1. MgInAlSe4 (space group I-4): r2SCAN+rVV10 shortest Al–Se bond length 2.39 Å, shortest Mg–Se bond length 2.57 Å, shortest In–Se bond length 2.59 Å
2. Fe2IrBr8 (space group Cm): r2SCAN+U+rVV10 shortest Fe–Br bond length 2.30 Å, shortest Ir–Br bond length 2.48 Å
3. Mg2PSe (space group R3m, #160): DFT-r2SCAN nearest-neighbour P–P distance 2.36 Å, shortest Mg–P bond length 2.58 Å, shortest Mg–Se bond length 2.77 Å
4. TiIn (space group Pmma, #51): DFT-r2SCAN nearest-neighbour Ti–Ti distance 2.87 Å, shortest Ti–In bond length 2.95 Å
5. YH2Br (space group P-3m1): r2SCAN+rVV10 shortest Y–H bond length 2.17 Å, shortest Y–Br bond length 2.90 Å
6. Au2TeS (space group Cm): r2SCAN+rVV10 shortest Au–S bond length 2.33 Å, shortest Au–Te bond length 2.59 Å
7. LaBi2Cu2O4Te2 (space group I4/mmm, #139): r2SCAN+rVV10 shortest Bi–O bond length 2.25 Å, shortest La–O bond length 2.50 Å, shortest Cu–Te bond length 2.60 Å
8. MnNi2PtN (space group P4/mmm, #123): DFT-r2SCAN shortest Ni–N bond length 1.90 Å, shortest Mn–N bond length 1.96 Å, shortest Mn–Pt bond length 2.68 Å
9. Bi2InGaO6 (space group P2_1/c, #14): DFT-r2SCAN shortest Ga–O bond length 2.00 Å, shortest In–O bond length 2.18 Å, shortest Bi–O bond length 2.24 Å
10. Y5Co2Ag (space group I4/mcm, #140): DFT-r2SCAN shortest Y–Co bond length 2.85 Å, shortest Y–Ag bond length 3.25 Å
11. CsAg2IBr2 (space group P21/m): r2SCAN+rVV10 shortest Ag–Br bond length 2.68 Å, shortest Ag–I bond length 2.88 Å, shortest Cs–Br bond length 3.61 Å
12. Sc3TiCo4 (space group P4/mmm, #123): DFT-r2SCAN shortest Ti–Co bond length 2.59 Å, shortest Sc–Co bond length 2.68 Å
13. La2Pd2In (space group Immm): DFT-r2SCAN nearest-neighbour Pd–Pd distance 2.75 Å, shortest Pd–In bond length 2.87 Å, shortest La–Pd bond length 3.04 Å
14. AgInO(SeO4) (space group C2/c): DFT-r2SCAN shortest Se–O bond length 1.65 Å, shortest In–O bond length 1.99 Å, shortest Ag–O bond length 2.23 Å
15. Ta3MoSe2S6 (space group Imm2, #44): r2SCAN+rVV10 shortest Mo–S bond length 2.42 Å, shortest Ta–S bond length 2.45 Å, shortest Mo–Se bond length 2.54 Å
16. Na2HoYS4 (space group P2/m, #10): DFT-r2SCAN shortest Ho–S bond length 2.73 Å, shortest Y–S bond length 2.74 Å, shortest Na–S bond length 2.91 Å
17. K3CuCl5 (space group I422, #97): r2SCAN+U+rVV10 shortest Cu–Cl bond length 2.23 Å, shortest K–Cl bond length 3.09 Å
18. CdIn2Cl4 (space group Pbam): r2SCAN+rVV10 shortest Cd–Cl bond length 2.59 Å, shortest In–Cl bond length 2.98 Å
19. Pd6Cu5In (space group Cmmm): DFT-r2SCAN shortest Pd–Cu bond length 2.57 Å, shortest Pd–In bond length 2.66 Å
20. Mg2InBi2 (space group P4/mbm): r2SCAN+rVV10 shortest Mg–Bi bond length 3.07 Å, shortest Mg–In bond length 3.43 Å
21. TlSnAsSe3 (space group P2_1/m, #11): r2SCAN+rVV10 shortest As–Se bond length 2.57 Å, shortest Sn–Se bond length 2.75 Å, shortest Tl–Se bond length 3.18 Å
22. Sc2Au2In (space group P4/mbm, #127): DFT-r2SCAN shortest Sc–Au bond length 2.80 Å, shortest Au–In bond length 3.00 Å
23. HfTi5C5 (space group C2/m, #12): DFT-r2SCAN shortest Ti–C bond length 2.04 Å, shortest Hf–C bond length 2.20 Å
24. Rb2NaCoH6 (space group Fm-3m, #225): DFT-r2SCAN shortest Co–H bond length 1.58 Å, shortest Na–H bond length 2.48 Å, shortest Rb–H bond length 2.91 Å